Rb2NaTa3O9 in P-3m1 by MACE-MPA-0 (machine-learned potential) -> elastic constant C$_{44}$ 127.0 GPa, Poisson's ratio ν$_H$ in the Hill approximation 0.238, longitudinal wave speed c$_L$ in a polycrystal 6.699 km/s, transverse elastic wave velocity in the polycrystal 3.926 km/s, θ$_D$ from elastic constants 548.0 K
C8H14N4OS in P-1 by r2SCAN+rVV10 -> average Bader charge of C 0.36 e, average Bader charge of H 0.09 e, average Bader charge of O -1.22 e, average Bader charge of N -0.79 e, average Bader charge of S 0.23 e
GaScAg$_2$Se$_4$ in I-4, tetragonal by r2SCAN+rVV10 -> electric field gradient (EFG) V$_{zz}$ at scandium nuclei -1.28 ×10²¹ V/m², Sc-site field-gradient asymmetry parameter 0.00, Sc quadrupolar coupling magnitude 6.82 MHz, Sc NQR frequency ν$_{NQR}$ (highest line) 1.46 MHz, electric field gradient (EFG) V$_{zz}$ at gallium nuclei -0.30 ×10²¹ V/m², Ga-site field-gradient asymmetry parameter 0.00
NbWGeSi$_3$ in Cm, monoclinic by HSE06 -> ΔE$_f$ -0.4 eV atom⁻¹
Sc$_4$PTeSe$_2$ in P2/m, monoclinic by r2SCAN -> D(E$_F$) 0.49 per eV per atom
Sr3WO6 in P21/c, (11-1) surface by r2SCAN -> γ$_{surf}$ 1.0 J/m^2
InPt$_3$Ba$_3$ in C2/m, monoclinic by r2SCAN -> ΔE$_f$ -0.8 eV atom⁻¹
Cd$_3$Be$_2$S$_3$Te$_2$ in R3m, rhombohedral by PBEsol -> cell volume per atom 24 Å³/atom